Simulation summary

We ran r²SCAN+rVV10 on 4H-ZnS and found that its mass density is 4.18 g/cc, its decomposition energy (negative if stable) is -569 meV per atom and its crystal binding energy relative to isolated atoms is 3.35 eV/atom. When ZnS (phase not stated) is measured, the density is 3980 kg/m³ (298 K) and the cohesive energy is 3.16 eV per atom.

When Zr2Ru9AlC3 in Pmmm is calculated with DFT-r2SCAN, the mass density is 9.66 g/cc, the decomposition energy (negative if stable) is 81 meV per atom, the crystal binding energy relative to isolated atoms is 6.58 eV/atom and the DOS at EF is 0.34 per eV per atom.

When Cu5AlTe4 in P-42m is calculated with DFT-r2SCAN, the mass density is 6.32 g/cc, the crystal binding energy relative to isolated atoms is 3.27 eV/atom and the DOS at EF is 0.072 per eV per atom.

We ran HSE06+D3 on CS2 in P42/mnm and found that its mass density is 1.359 g/cc, its avg. NN distance rNN is 1.541 Å, its unit-cell parameter a is 5.441 Å, its lattice constant c is 6.283 Å and its first-shell ⟨d⟩ at the S site is 1.541 Å. As measured, CS2 (Cmce) has a density of 1.554 g/cm³.

When BaAgCuSiSe4 in I-4 is calculated with DFT-r2SCAN, the mass density is 5.40 g/cc, the decomposition energy (negative if stable) is 23 meV per atom and the crystal binding energy relative to isolated atoms is 3.85 eV/atom.

We ran DFT-r2SCAN on CrB-type VB and found that its mass density is 5.72 g/cc, its crystal binding energy relative to isolated atoms is 6.35 eV/atom and its DOS at EF is 0.284 per eV per atom. When VB (Cmcm) is measured, the density is 5.6 g/cm³ (orthorhombic, theoretical density).

We ran DFT-r2SCAN on Zr8O2N7 in R-3m and found that its mass density is 6.86 g/cc, its crystal binding energy relative to isolated atoms is 7.18 eV/atom and its DOS at EF is 0.268 per eV per atom.

We ran DFT-r2SCAN on BaMgO2 in P4/nmm and found that its mass density is 5.32 g/cc and its crystal binding energy relative to isolated atoms is 5.19 eV/atom.

When Ba2CuTaTe5 in C2/m is calculated with DFT-r2SCAN, the mass density is 6.22 g/cc, the decomposition energy (negative if stable) is 73 meV per atom, the crystal binding energy relative to isolated atoms is 4.09 eV/atom and the DOS at EF is 0.28 per eV per atom.

We ran r²SCAN+rVV10 on a-SnO2–ZnO–In2O3–MgO (31.6 mol% SnO2, 30.5 mol% ZnO, 13 mol% In2O3, 24.9 mol% MgO) (remark: a learned potential made the glass) and found that its ρ is 5.981 g/cc, its E is 117.331 GPa, its average coordination number of the cations is 5.249, its average bond length is 2.073 Å and its energy of formation ΔEf is -1.931 eV/atom.

We ran r²SCAN+rVV10 on ZnBe2Se3 in R3m and found that its mass density is 4.71 g/cc, its decomposition energy (negative if stable) is 39 meV per atom and its crystal binding energy relative to isolated atoms is 3.79 eV/atom.

When BeAl2Ge2As4 in R-3m is calculated with r²SCAN+rVV10, the mass density is 4.49 g/cc, the decomposition energy (negative if stable) is 315 meV per atom, the crystal binding energy relative to isolated atoms is 3.59 eV/atom and the DOS at EF is 0.13 per eV per atom.

When FeAlRh2O6 in Cm is calculated with r²SCAN+U, the mass density is 5.85 g/cc and the decomposition energy (negative if stable) is 75 meV per atom.

When a-Si0.6Al0.4O1.04N0.51 is calculated with r²SCAN+rVV10 (remark: a learned potential made the glass), the ρ is 2.853 g/cc, the E is 151.366 GPa, the average coordination number of the cations is 4.055, the average bond length is 1.732 Å and the energy of formation ΔEf is -2.342 eV/atom.

When a-La0.81Al0.14Hf0.05O1.41N0.07 is calculated with r²SCAN+rVV10 (remark: a learned potential made the glass), the ρ is 6.098 g/cc, the E is 77.870 GPa, the average coordination number of the cations is 6.149, the average bond length is 2.392 Å and the energy of formation ΔEf is -3.508 eV/atom.

We ran DFT-r2SCAN on CaMn3Ge in I4/mmm and found that its mass density is 4.85 g/cc, its decomposition energy (negative if stable) is 60 meV per atom, its crystal binding energy relative to isolated atoms is 3.44 eV/atom and its DOS at EF is 0.48 per eV per atom.

When Ag5TiS4 in P4/mmm is calculated with r²SCAN+rVV10, the mass density is 5.89 g/cc, the decomposition energy (negative if stable) is 237 meV per atom, the crystal binding energy relative to isolated atoms is 3.59 eV/atom and the DOS at EF is 0.38 per eV per atom.

We ran DFT-r2SCAN on D03 Mn3Si and found that its mass density is 7.11 g/cc, its decomposition energy (negative if stable) is 81 meV per atom, its crystal binding energy relative to isolated atoms is 3.79 eV/atom and its DOS at EF is 0.53 per eV per atom. In experiments on it, the density is 6.6 g/cm³ (cubic, theoretical density).

We ran DFT-r2SCAN on Hg8S6SeTe in R3m and found that its mass density is 7.548 g/cc, its avg. NN distance rNN is 2.593 Å, its unit-cell parameter a is 4.266 Å, its lattice constant c is 83.92 Å and its ⟨d⟩ from the Hg site to its 4 NNs is 2.619 Å.

We ran DFT-PBEsol on SrAu2Zn3 in P6/mmm and found that its mass density is 9.90 g/cc, its decomposition energy (negative if stable) is 5 meV per atom and its DOS at EF is 0.43 per eV per atom.

We ran DFT-r2SCAN on CrB-type SrSi in Cmcm and found that its mass density is 3.471 g/cc, its avg. NN distance rNN is 2.875 Å and its average distance between Sr and its 7 nearest neighbours is 3.297 Å. As measured, it has a density of 3.47 g/cm³ (CrB type (CaSi isotype), single crystal, X-ray density).

When a-Hf₀.₅₆La₀.₄₄O₁.₂₀₈N₀.₃₈₁ is calculated with r²SCAN+rVV10 (remark: a learned potential made the glass), the ρ is 7.998 g/cc, the E is 107.099 GPa, the average coordination number of the cations is 6.137, the average bond length is 2.291 Å and the energy of formation ΔEf is -3.223 eV/atom.

We ran DFT-r2SCAN on Hf4N3 in R-3m and found that its mass density is 13.55 g/cc, its decomposition energy (negative if stable) is 7 meV per atom, its crystal binding energy relative to isolated atoms is 7.38 eV/atom and its DOS at EF is 0.29 per eV per atom.

We ran HSEsol on Mg8Sn8Sb15O in C2 and found that its mass density is 4.84 g/cc and its decomposition energy (negative if stable) is 138 meV per atom.